Calculated properties

Calculations on monoclinic NbO$_{36}$Zn$_{35}$ (space group No. 8) with r2SCAN meta-GGA yield a unit-cell volume of 1725 Å³ and a number of atoms in the cell of 144.
With r2SCAN meta-GGA, we obtain for monoclinic Fe$_{3}$InTe$_{3}$ (space group No. 12) a unit-cell volume of 660.5 Å³, a number of formula units Z of 4 and a volume per atom of 23.59 Å³.
With DFT-LDA, we obtain for trigonal Al$_{4}$As$_{2}$NP (space group No. 156) a unit-cell volume (Z = 1) of 147.3 Å³ and a volume per atom of 18.41 Å³.
With SevenNet-l3i5 (machine-learned potential), we obtain for orthorhombic Ag$_{3}$W$_{4}$ (space group No. 42) a unit-cell volume of 470.6 Å³ and a number of formula units Z of 4.
With r2SCAN meta-GGA, we obtain for monoclinic Ag$_{10}$InSn (space group No. 12) a unit-cell volume of 435.4 Å³ and a number of formula units Z of 2.
Calculations on triclinic C$_{16}$H$_{22}$Br$_{6}$F$_{2}$N$_{2}$Sn (space group No. 2) with r²SCAN+rVV10 yield a unit-cell volume (49 atoms) of 595.4 Å³.
With r2SCAN meta-GGA, we obtain for rhombohedral Mg$_{4}$Te$_{5}$Zn (space group No. 166) a unit-cell volume (hexagonal axes) of 772.3 Å³ and a number of formula units Z of 3.
Calculations on Cs2CeCl6 (space group P-3m1) with HSE06 hybrid DFT yield a unit-cell volume of 309.2 Å³, a number of formula units Z of 1 and a volume per atom of 34.35 Å³.
With DFT (PBEsol), we obtain for monoclinic La$_{2}$LuO$_{6}$Sc (space group No. 6) a unit-cell volume (10 atoms) of 159.8 Å³.
Calculations on orthorhombic CaGe$_{2}$La$_{2}$Pt (space group No. 63) with r2SCAN meta-GGA yield a unit-cell volume of 624.7 Å³, a number of atoms in the cell of 24 and a volume per atom of 26.03 Å³.
Calculations on tetragonal FeGa$_{2}$Pt (space group No. 123) with SevenNet-0 (machine-learned potential) yield a unit-cell volume (Z = 1) of 56.74 Å³ and a volume per atom of 14.18 Å³.
Calculations on tetragonal Al$_{4}$CuLi$_{2}$Sc (space group No. 123) with DFT (PBE) yield a unit-cell volume (Z = 1) of 127.2 Å³.